r2SCAN meta-GGA run on zirconium boride (Zr₅B₆) [Cmmm, orthorhombic] finished: V/N = 12.7 Å³ per atom
DFT (PBEsol) run on Cu2Sb-type AlGeMn finished: net magnetization = 0.58 μB per atom [observed: saturation moment per atom = 0.567 μB (Cu2Sb type, spontaneous moment)]